DFT results

hexagonal NaBeSb in P63/mmc by r²SCAN -> nearest neighbours (Be–Sb) 2.40 Å, nearest neighbours (Na–Be) 3.34 Å
trigonal NaCaUCl6 in P-31c by r²SCAN+U -> nearest neighbours (Ca–Cl) 2.74 Å, nearest neighbours (U–Cl) 2.78 Å, nearest neighbours (Na–Cl) 2.89 Å
C8H17Cl4N3O4Sn in Ima2 by r²SCAN+rVV10 -> nearest neighbours (N–H) 1.03 Å, nearest neighbours (H–C) 1.09 Å, nearest neighbours (C–O) 1.22 Å, nearest neighbours (H–Cl) 2.05 Å, nearest neighbours (Sn–O) 2.11 Å, nearest neighbours (Sn–Cl) 2.38 Å
trigonal Yb3P6O6N8 in P-3 by r²SCAN -> nearest neighbours (P–O) 1.53 Å, nearest neighbours (P–N) 1.59 Å, nearest neighbours (Yb–O) 2.55 Å